DFT results

## Ga₂Al₂As₃Bi (Pm)
DFT (PBE) results
conventional cell volume (8 atoms): 208.3 Å³

## SrTeSe₂ (P-42₁m)
r2SCAN+rVV10 results
conventional cell volume (8 atoms): 217.9 Å³
volume per atom: 27.24 Å³

## Ti₂MoNi (P4/mmm)
PET-OMAD-S (machine-learned potential) results
conventional cell volume: 56.89 Å³
number of formula units Z: 1

## CdZn₂O₃ (Cmc2₁)
PET-MAD-S 1.6 (machine-learned potential) results
conventional cell volume: 314.4 Å³
number of atoms in the cell: 24

## NiAl2 (P-3m1)
SevenNet-0 (machine-learned potential) results
conventional cell volume: 41.42 Å³
number of atoms in the cell: 3

## ZnCdC2O6 (R-3)
DFT (PBEsol) results
conventional cell volume (hexagonal axes): 310.8 Å³
number of formula units Z: 3

## BaSr₃N₄Cl₂ (P1)
DFT (r2SCAN) results
conventional cell volume (10 atoms): 208.5 Å³

## (H₅O₂)₂(SO₄) (P-42₁c)
r2SCAN+rVV10 results
conventional cell volume: 335.9 Å³
number of atoms in the cell: 38

## HgSbI (C2/m)
r2SCAN+rVV10 results
conventional cell volume (Z = 4): 422.0 Å³

## ZrTiAu₈ (P4/m)
HISS+SOC results
conventional cell volume: 171.7 Å³
number of formula units Z: 1
volume per atom: 17.17 Å³

## MgAl (P4/mmm)
MACE-MPA-0 (machine-learned potential) results
conventional cell volume (2 atoms): 38.74 Å³

## NaAc₂FeS₆ (Fm-3m)
r2SCAN+rVV10 results
conventional cell volume: 855.0 Å³
number of formula units Z: 4